First-principles data

SnGe5 (space group C2/m) | PBE | unit cell volume (Z = 4) 620.2 Å³ | volume per atom 25.84 Å³